Simulation summary

Task: estimate the r²SCAN result for Sr2Ir3InSn4 (P-4m2, No. 115).
Answer: average volume per atom 23.4 A^3/atom

Task: estimate the r²SCAN+rVV10 result for LaCuSbO (P4/nmm, No. 129).
Answer: net magnetization 0.00 μB per atom

Q: What does r²SCAN give for orthorhombic SrCuO2?
A: The vibrational contribution to the free energy at 50 K is 52 meV per atom, the vibrational contribution to the free energy at 100 K is 50 meV per atom, the vibrational contribution to the free energy at 200 K is 38 meV per atom, the vibrational contribution to the free energy at 298 K is 18 meV per atom, the vibrational contribution to the free energy at 600 K is -84 meV per atom and the vibrational contribution to the free energy at 1000 K is -276 meV per atom.

Task: estimate the MS2 result for NdB4 (P4/mbm).
Answer: a-axis length 7.182 Å and c-axis lattice parameter 4.096 Å
In the lab, it shows a = 7.219, c = 4.102 Å (tetragonal).

Q: What does r²SCAN+rVV10 give for BiSe2 (C2/m, No. 12)?
A: The electron effective mass m* (in-plane) is 0.22 m_e, the DOS effective mass m_d* of the conduction band is 0.34 m_e, the conduction-band effective DOS at 300 K is 5e+18 cm⁻³, the ΔE to next CB is 0.90 eV, the hole effective mass m_h* is 0.48 m_e and the effective mass of holes within the layers is 0.38 m_e.

Task: estimate the r²SCAN with HSE06 band edges result for an O substitutional on F (O_{F}) in LiAsF6 (R-3, No. 148).
Answer: no-phonon line energy for hole trapping by the defect in charge state -1 4.96 eV, E_rel (h⁺ capture at q = -1) 1.90 eV, average phonon energy ⟨ħω⟩ for hole trapping at a defect of charge -1 71 meV, lower limit on the Huang–Rhys factor for hole capture by a center of charge -1 26.9, classical barrier for nonradiative hole capture in charge state -1 1.24 eV and luminescence peak if a centre of charge -1 captures a hole radiatively 3.07 eV

Q: What does r²SCAN give for sulfur replacing silicon at the interface between TiSi(010) and Si(110) (areal density 0.8 × 10¹⁴ cm⁻²) (remark: an idealized interface; this method failed its lab check)?
A: The n-type SBH modulation by the interfacial dopant, relative to the undoped contact is -0.01 eV.

Task: estimate the r²SCAN result for Bi2PuO4Cl (P4/mmm, No. 123).
Answer: heat of formation -2.11 eV per atom

Task: estimate the r²SCAN+rVV10 with HSE06 band edges result for the F-43m BeTe(110)/Fd-3m Si(110) heterointerface, coincidence cell 3 (remark: this method missed its lab check).
Answer: valence band offset ΔE_v (positive if lower in Si) -0.31 eV and conduction band offset ΔE_c (positive if lower in Si) 0.95 eV

Q: What does r²SCAN give for a neutral O vacancy (V_{O}) in ordered In0.5Ga1.5O3 (P-1, No. 2) (2i site at (0.3, 0.68, 0.6), O-rich conditions)?
A: The formation energy is 4.40 eV.

Q: What does HSE give for BiGeTe3 (R-3)?
A: The net magnetization is 0.00 μB per atom.

Task: estimate the r²SCAN result for HfNb3C2As2 (P3m1, No. 156).
Answer: shear modulus 133 GPa, elastic modulus 329 GPa, ν 0.24, crystal density 8.93 g/cm^3, bulk modulus −V(∂P/∂V) 207 GPa and universal elastic anisotropy (A_U) 0.27

Q: What does r²SCAN give for B2 RhAl(100) surface (outermost layer half a layer of Rh, subsurface Al)?
A: The Δz of surface Rh (positive away from the slab center) is -0.17 Å.

Q: What does r²SCAN give for the (001) surface of EuMoO4F (P21/c) (ending in O over F (out of OF), O (out of OF) and Mo, from the bulk band edges)?
A: The valence band maximum below the vacuum level is 8.70 eV.

Task: estimate the r²SCAN result for Mg5Zn4Ga (P4/mmm, No. 123).
Answer: ω_p 8.31 eV, v_F,rms 12.6 ×10⁵ m/s, ρλ 9.40 ×10⁻¹⁶ Ω m², lowest free-carrier plasma energy 8.00 eV, maximum plasma frequency 8.45 eV and product of bulk resistivity and mean free path (ρ_0λ) along the optimal axis 9.12 ×10⁻¹⁶ Ω m²

Task: estimate the r²SCAN result for LaAl4 (Imma, No. 74).
Answer: bare Drude plasma energy 4.03 eV, minimum unscreened plasma energy over polarizations 3.06 eV, ħω of the lowest plasmon 13.80 eV, plasmonic quality factor −ε_1/ε_2 at 633 nm 0.30, solar absorptance at zero transmittance 31 % and visible light transmission (VLT) through a 10 nm film 12 %

Task: estimate the HSE result for TiTa2O6 (C2/m, No. 12).
Answer: optical dielectric constant 7.16, n 2.68, double refraction 0.996, R (below E_g) 0.208 and electronic polarizability α_e 16.6 Å³ per formula unit

Q: What does r²SCAN give for MoNi6Pd (P4/mmm, No. 123)?
A: The Mo 4d PDOS at E_F (states/eV/Mo atom) is 0.59, the Ni 3d PDOS at E_F (states/eV/Ni atom) is 0.51 and the Pd 4d PDOS at E_F (states/eV/Pd atom) is 0.47.

Task: estimate the r²SCAN+rVV10 shifted to the HSE06 gap result for RbK2PuI6 (R3, No. 146).
Answer: photon energy at which the direct absorption coefficient reaches 1 μm⁻¹ 4.10 eV, calculated absorption onset energy minus bandgap 1.11 eV, photon energy at which the direct absorption coefficient reaches 10 μm⁻¹ 5.39 eV, direct-transition absorption coefficient α(589 nm) 0.00 per μm and photovoltaic efficiency limit of a 0.5 μm film from direct optical transitions 0.5 %

Task: estimate the r²SCAN result for Mn4TiS8 (R-3m, No. 166).
Answer: ρλ along the worst axis 41.8 ×10⁻¹⁶ Ω m² and current spin polarisation P 100 %

Task: estimate the r²SCAN+rVV10 shifted to the HSE06 gap result for ordered Mg0.5Cd0.5Se0.5S0.5 (R3m, No. 160).
Answer: refractive index extrapolated to infinite wavelength 2.22, optical dielectric constant 4.93, RI at 589 nm 2.36, long-wavelength birefringence 0.000, Δn at 589 nm 0.039 and photon energy at which the direct absorption coefficient reaches 1 μm⁻¹ 2.38 eV

Q: What does r²SCAN give for Ba3Cu4Si2 (C2/m, No. 12)?
A: The ω_p is 3.21 eV, the v_F,rms is 4.79 ×10⁵ m/s, the ρλ is 24.6 ×10⁻¹⁶ Ω m², the lowest free-carrier plasma energy is 1.62 eV, the maximum plasma frequency is 4.93 eV and the product of bulk resistivity and mean free path (ρ_0λ) along the optimal axis is 11.2 ×10⁻¹⁶ Ω m².

Q: What does r²SCAN+rVV10 give for DySBr (Pmmn, No. 59)?
A: The effective mass of holes in the b direction is 0.22 m_e, the effective hole mass parallel to a is 1.0 m_e and the hole effective mass along the c axis is 22 m_e.

Q: What does r²SCAN + spin-orbit coupling give for n-type conduction in Cu2AuAsSe4 (I-42m, No. 121) (remark: The undoped crystal's own electrons and holes change the coefficient by 10 μV/K or more up to 10²⁰ per cm³ at 300 K, up to 10²¹ at 600 K and up to 10²¹ at 900 K, and the second set's often at heavier doping and lower temperature too. Those values, of which some even have their sign reversed, hang on the overlap, and on giving electrons and holes the same relaxation time. r2SCAN can close a real gap)?
A: The Seebeck coefficient at 900 K and a carrier concentration of 1e+18 cm⁻³ is 42 μV/K, the Seebeck coefficient at 900 K and a carrier concentration of 1e+19 cm⁻³ is 41 μV/K, the Seebeck coefficient at 900 K and a carrier concentration of 1e+20 cm⁻³ is 36 μV/K and the Seebeck coefficient at 900 K and a carrier concentration of 1e+21 cm⁻³ is -18 μV/K.

Q: What does mBEEF give for HfNbCSe (P-6m2, No. 187)?
A: The average volume per atom is 15.0 A^3/atom.

Q: What does r²SCAN give for SrMg9Ga2 (I41/amd, No. 141)?
A: The average net Bader charge per Sr atom is 1.29 e and the average net Bader charge per Ga atom is -3.89 e.

Task: estimate the r²SCAN+U+rVV10 result for CsMn2SnBr8 (P-3, No. 147).
Answer: E above hull 111 meV per atom, crystal density 4.26 g/cm^3 and ΔH_f (incl. SOC) -1.165 eV per atom

Task: estimate the r²SCAN result for PtF4 (Fdd2, No. 43).
Answer: average net Bader charge per Pt atom 2.04 e and average net Bader charge per F atom -0.51 e

Task: estimate the r²SCAN result for PbSeO4 (I41/a, No. 88).
Answer: E above hull 11 meV per atom, E_coh 3.82 eV per atom, crystal density 6.75 g/cm^3 and ΔH_f (incl. SOC) -0.967 eV per atom
Experimentally, PbSeO4 (P21/c) has a density of 6.37 g/cm³ (293 K) and a formation enthalpy of -609.2 kJ/mol, or -1.052 eV/atom (298 K).

Q: What does r²SCAN give for MgSn5(10-10) surface (P-62m, No. 189) (14.8 Å thin film) (remark: doubtful)?
A: The work function Φ is 4.17 eV.

Q: What does r²SCAN+rVV10 with HSE06 band edges give for a Cd-on-Sn antisite defect (Cd_{Sn}) in chalcopyrite CdSnAs2 (I-42d, No. 122) (at the allowed chemical potentials that minimize its formation energy) (remark: further charges may be stable)?
A: The ΔH_f (E_F = E_VBM + E_g/2) is 1.35 eV.

Q: What does r²SCAN give for Ca2V2O7 (P-1, No. 2)?
A: The average net Bader charge per Ca atom is 1.65 e, the average net Bader charge per V atom is 2.28 e and the average net Bader charge per O atom is -1.12 e.